Computed values

CuO$_2$Sr (Cmcm, no. 63)
functional: r2SCAN, with faces that a learned potential relaxed and DFT didn't
formation energy of a 5 nm particle, from slabs that a learned potential relaxed and DFT didn't: -1.833 eV per atom

LaBiCu2O2Se2 (P4mm), Zr on La's site
functional: r2SCAN with HSE06 band edges
remark: further charges may be stable
transition level above valence band (+1/0): 1.01 eV
transition level below conduction band (+1/0): 0.00 eV

B$_2$IrV$_2$ (Pnnm, no. 58)
functional: r²SCAN
resistivity times mean free path along worst axis: 20.5 ×10⁻¹⁶ Ω m²

C$_{26}$H$_{32}$Cl$_4$N$_4$O$_2$Pt (P$\bar{1}$, no. 2)
functional: r2SCAN+rVV10
energy above hull: 245 meV/atom
cohesive energy: 4.66 eV/atom
density: 1.87 g/cm³
formation energy with spin-orbit coupling: -0.150 eV/atom

Al$_2$BiSc$_5$ (I4/mcm, no. 140)
functional: r²SCAN
resistivity times mean free path along worst axis: 35.5 ×10⁻¹⁶ Ω m²

COS (R3m, no. 160), pressure: 1.5 GPa
functional: MACE-MPA-0+D3(BJ) (machine-learned potential)
volume: 20.3 Å³/atom

CGe$_7$ (Pmm2, no. 25), biaxial ε$_∥$ = +2%, (010) plane
functional: PET-OMat-S (machine-learned potential)
energy relative to the unstrained cell: 7.901 meV/atom
mean in-plane stress, positive in tension: 2.941 GPa

BiCa$_2$O$_6$Sc (R3, no. 146), strained +1.12% in shear between [0001] and [11$\bar{2}$0]
functional: G0W0+BSE
binding energy of the lowest direct exciton: 0.914 eV
energy of the lowest bright exciton: 3.879 eV
refractive index at 589 nm with excitons: 2.089